Calculated properties

* La3RuIn in P63/mmc: DFT-r2SCAN total spin moment per formula unit 0.00 μB
* CuPt-ordered InAlP2 in R3m: r²SCAN+rVV10 total spin moment per formula unit 0.00 μB